r²SCAN run on Ag2S2O7 (space group P-1) finished: E_hull = 0.0 meV per atom, cohesive energy E_c = 3.95 eV per atom, ρ_calc = 4.56 g/cc
r²SCAN run on CuF2 (space group C2/m) finished: E_hull = 57 meV per atom, cohesive energy E_c = 3.66 eV per atom, ρ_calc = 5.03 g/cc [lab value: CuF2 (P21/c): cohesive energy 3.55 eV per atom (heats of formation), density 4.85 g/cm³]